At the BEEF-vdW level, HfCu2Zn [P4/mmm] shows a unit cell volume of 61.20 Å³ and a number of atoms in the cell of 4.
According to optB88-vdW, Hf2NbC2 [R-3m] has a cell volume V (hexagonal axes, Z = 3) of 214.9 Å³.
According to r²SCAN+D3(BJ), YPdBC [P4/nmm] has a cell volume V (8 atoms) of 107.3 Å³ and a volume per atom of 13.41 Å³.
According to MACE-MPA-0+D3(BJ) (machine-learned potential), orthorhombic LaTaO4 has a unit-cell volume of 330.2 Å³ and a number of atoms in the cell of 24.
According to DFT (LDA), HfSc2Fe intermetallic [P4/mmm] has a unit-cell volume of 70.53 Å³ and a number of atoms in the cell of 4.
At the MACE-MPA-0 (machine-learned potential) level, the vanadium molybdenum silicide VMoSi4 [F222] shows a cell volume V of 312.6 Å³ and a number of atoms in the cell of 24.
According to DFT-PBEsol, the copper cadmium oxide Cu2CdO4 [I4_1/a] has a cell volume of 297.6 Å³ and a number of atoms in the cell of 28.
At the hybrid DFT (HSE06) level, ferroelectric SrBi2Nb2O9 shows a volume of the conventional unit cell (56 atoms) of 782.3 Å³.
At the DFT (r2SCAN) level, SiNI [Pca21] shows a unit cell volume of 259.8 Å³, a number of atoms in the cell of 12 and a volume per atom of 21.65 Å³.
At the optB86b-vdW level, tetragonal zircon BiVO4 shows a unit-cell volume of 346.6 Å³, a number of formula units Z of 4 and a volume per atom of 14.44 Å³.
According to r²SCAN+D4, the barium magnesium fluoride BaMgF4 [Cmc2_1] has a cell volume of 344.9 Å³, a number of formula units Z of 4 and a volume per atom of 14.37 Å³.
At the PET-OMat-S (machine-learned potential) level, Li6CSe [P-6m2] shows a conventional cell volume of 107.0 Å³, a number of atoms in the cell of 8 and a volume per atom of 13.38 Å³.